hcp elemental magnesium (space group P6₃/mmc) by r²SCAN0 (remark: the same as without the splitting, since it has no polar mode) → ω_max(Γ) with LO-TO splitting 267 1/cm
CuCaSrGe₂Si (space group Fmmm) by r²SCAN → imaginary dielectric function ε2 (interband only) at 0.5 eV 19, imaginary dielectric function ε2 (interband only) at 0.75 eV 22, imaginary dielectric function ε2 (interband only) at 1 eV 11, imaginary dielectric function ε2 (interband only) at 1.25 eV 8.4, imaginary dielectric function ε2 (interband only) at 1.5 eV 7.3, imaginary dielectric function ε2 (interband only) at 2 eV 18
rock-salt SrO (space group Fm-3m), electrons by r²SCAN + SOC → thermopower at 300 K for a doping level of 1e+18 cm⁻³ -517 μV/K, thermopower at 300 K for a doping level of 1e+19 cm⁻³ -321 μV/K, thermopower at 300 K for a doping level of 1e+20 cm⁻³ -141 μV/K, thermopower at 300 K for a doping level of 1e+21 cm⁻³ -36 μV/K
BeZnSi₂N₄ (space group I4̄), (110) slab by band alignment in G0W0 (on r²SCAN's bands) (remark: from the mean of two faces 0.9 eV apart) → surface G0W0 ionization potential 7.97 eV, E_vac − E_CBM (G0W0, most stable face) 2.50 eV
Ca6Rh2Sn (space group Immm) by r²SCAN → E_f -0.46 eV atom⁻¹
Mg2ZnO3 (space group P-3m1), Zn vacancy by r²SCAN with HSE06 band edges → zero-phonon energy for electron capture at a centre of charge -1 3.84 eV, relaxation energy E_rel (electron capture, initial charge -1) 1.06 eV, average phonon energy ⟨ħω⟩ for electron trapping at a defect of charge -1 61 meV, lower bound on the electron–phonon coupling strength (Huang–Rhys S) for electron capture at defect charge -1 17.2, classical ΔEb for nonradiative electron capture at charge -1 1.83 eV, luminescence band maximum for radiative capture of an electron by the defect with charge -1 2.78 eV
Al₅Ag₇Y (space group Imm2) by r²SCAN → bulk modulus B 101 GPa
LiHf3Te6 (space group P-3m1) by GGA-PBEsol → phonon contribution to the resistivity at T = 300 K along the best-conducting axis 53.86 μΩ-cm, ρ_max/ρ_min over crystal directions 12.49, electron-phonon resistivity at 77 K in the Ziman approximation 17.34 μΩ-cm, relative temperature coefficient of the electron-phonon resistivity, d(ln ρ)/dT, at 300 K 0.341 % per K, τ_Drude(300 K) 6.8 fs, unscreened plasma energy ħω_p calculated with the PBEsol functional 3.03 eV
Ca2ZrSnO6 (space group R3), (11-20) surface, ending in O over O and O, from the bulk band edges by r²SCAN → CBM depth below vacuum 1.85 eV
TiAl2 on Ge(110) by r²SCAN with HSE06 band edges (remark: this method failed its lab check) → barrier height ΦBn 0.39 eV, barrier height ΦBp 0.26 eV
Cu₃Ti₂ (space group I4/mmm), (103) slab, terminated by half a layer of Cu, with Ti, Cu and Cu beneath by r²SCAN → directionally averaged tensile surface stress 1.6 N/m
BiNbO4 (space group P-1), holes by HSE06 + SOC → thermopower at 300 K for a doping level of 1e+18 cm⁻³ 599 μV/K, thermopower at 300 K for a doping level of 1e+19 cm⁻³ 401 μV/K, thermopower at 300 K for a doping level of 1e+20 cm⁻³ 204 μV/K, thermopower at 300 K for a doping level of 1e+21 cm⁻³ 38 μV/K
LiRu₂P₄O₁₄ (space group P1̄) by r²SCAN → density of states at the Fermi energy 0.17 per eV per atom
CaCdMnF6 (space group P42nm) by r²SCAN+U → mean atoms-in-molecules (AIM) basin volume for Ca 11.8 Å3, mean atoms-in-molecules (AIM) basin volume for Cd 14.6 Å3, mean atoms-in-molecules (AIM) basin volume for Mn 10.3 Å3, mean atoms-in-molecules (AIM) basin volume for F 16.0 Å3
C₁₄H₈N₂ (space group P2₁/c) by r²SCAN + SOC → SOC-corrected r2SCAN band gap 2.75 eV
C3H5F5N2O2V2 (space group P21) by r²SCAN+rVV10 → electron effective mass m* (in-plane) 8.2 m_e, m*_DOS (electrons) 12 m_e, effective density of states for electrons at T = 300 K 1e+21 per cm³, gap to the next-higher conduction band in the same spin channel 0.00 eV, energy offset to the CBM of the other spin channel 0.04 eV, DOS effective mass m*_DOS (holes) 19 m_e